melt-quenched amorphous silicon tantalum oxide (Ta/(Si+Ta) = 0.12) was studied in r²SCAN (remark: a learned potential made the glass), where its formation energy equals -2.923 eV/atom. melt-quenched amorphous silicon aluminum lanthanum oxide (Al/(Si+Al+La) = 0.28, La/(Si+Al+La) = 0.09) was studied in r²SCAN (remark: a learned potential made the glass), where its formation energy equals -3.032 eV/atom. Within r²SCAN, melt-quenched amorphous aluminum silicon yttrium strontium oxide (Si/(Al+Si+Y+Sr) = 0.43, Y/(Al+Si+Y+Sr) = 0.06, Sr/(Al+Si+Y+Sr) = 0.05) (remark: a learned potential made the glass) is found to have a formation energy of -3.075 eV/atom. melt-quenched amorphous As–Sb–S (36 at.% As, 11 at.% Sb and 53 at.% S) was studied in r2SCAN+D3 (remark: a learned potential made the glass), where its formation energy equals -0.084 eV/atom.